Computed values

When Al3Cd3Sb3SO2 [Cm, #8] is calculated with r2SCAN meta-GGA, the conventional cell volume (24 atoms) is 574.5 Å³.

We ran r2SCAN meta-GGA on NiCuTe2 [P-3m1, #164] and found that its cell volume (Z = 1) is 77.56 Å³.

When Ni3Ag3Mn2 [P-4m2, #115] is calculated with MACE-MPA-0 (machine-learned potential), the volume of the conventional unit cell (8 atoms) is 115.1 Å³.

We ran r2SCAN+rVV10 on InBa4N2 [C2/m, #12] and found that its unit cell volume is 454.9 Å³ and its number of formula units Z is 2.

We ran r2SCAN meta-GGA on MnZr15O32 [P1] and found that its conventional cell volume (Z = 1) is 536.2 Å³.

We ran r2SCAN meta-GGA on Bi2PbSn2 [I4/mmm, #139] and found that its cell volume V (Z = 2) is 317.7 Å³.

When PdPtFe2 [P4/mmm, #123] is calculated with r2SCAN meta-GGA, the conventional cell volume is 55.18 Å³ and the number of atoms in the cell is 4.

We ran WC on InPdRuAl [F-43m, #216] and found that its conventional cell volume (16 atoms) is 246.8 Å³ and its volume per atom is 15.43 Å³.

We ran DFT (PBE) on ZnHg2TeS2 [Imm2, #44] and found that its cell volume (12 atoms) is 329.9 Å³.

When AgYBaS2Te [Cmcm, #63] is calculated with DFT (PBEsol), the volume of the conventional unit cell is 658.9 Å³ and the number of formula units Z is 4.

When Mg3PdAl4(HPO4)4(PO4)4·8H2O [P1, #1] is calculated with r2SCAN meta-GGA, the unit cell volume (76 atoms) is 761.5 Å³.

We ran r2SCAN meta-GGA on Zn3Ni4Si [Im-3m, #229] and found that its unit-cell volume (Z = 2) is 181.6 Å³.

We ran rVV10 on r-BN [R3m] and found that its cell volume (hexagonal axes) is 54.50 Å³, its number of formula units Z is 3 and its volume per atom is 9.083 Å³.

When Ga5ZnNb2 [Cmmm, #65] is calculated with HISS+SOC, the volume of the conventional unit cell (Z = 2) is 246.8 Å³.

When Cd3Hg4Se2Te5 [R3m, #160] is calculated with Stillinger-Weber (force field), the volume of the conventional unit cell (hexagonal axes) is 1346 Å³ and the number of formula units Z is 3.

We ran DFT (PBEsol) on MgCu2-type Al2Sc and found that its unit cell volume (24 atoms) is 426.9 Å³ and its volume per atom is 17.79 Å³.